Calculated properties

| Formula | Symmetry | Method | Result |
|---|---|---|---|
| trigonal Ta2Si | P-3m1 | HISS | unit cell volume 52.11 Å³; number of atoms in the cell 3 |
| LiTi2O4 | Imma | r2SCAN+U | cell volume 301.0 Å³; number of atoms in the cell 28; volume per atom 10.75 Å³ |
| Hf2ZrTi3Nb3Pd3 | Cmm2 | r2SCAN meta-GGA | cell volume (24 atoms) 425.4 Å³; volume per atom 17.73 Å³ |
| LiTlMgBr4 | P21/m | r2SCAN+rVV10 | cell volume (14 atoms) 411.0 Å³ |
| tetragonal URu2Si2 | I4/mmm | B3LYP | unit cell volume 171.9 Å³; number of formula units Z 2 |
| monoclinic Zn(N3)2 | C2 | r2SCAN+rVV10 | volume of the conventional unit cell (Z = 4) 379.1 Å³; volume per atom 13.54 Å³ |
| tetragonal LaRu2SiAs | I4mm | HISS | conventional cell volume (10 atoms) 177.7 Å³ |
| monoclinic Ba4ZnAg2Al | Cm | r2SCAN meta-GGA | volume of the unit cell 1163 Å³; number of formula units Z 4 |
| cubic SrMg2La | Fm-3m | DFT (PBEsol) | volume of the unit cell (Z = 4) 518.1 Å³ |
| trigonal Sc3HfGa2C2 | P3m1 | mBEEF | volume of the conventional unit cell 135.9 Å³; number of formula units Z 1 |
| hexagonal Ga2ZnSnO6 | P-6m2 | MACE-MPA-0 (machine-learned potential) | unit cell volume (10 atoms) 120.1 Å³ |
| tetragonal AgZn2AlO4 | I-42m | r2SCAN+D4 | unit-cell volume (Z = 2) 191.9 Å³ |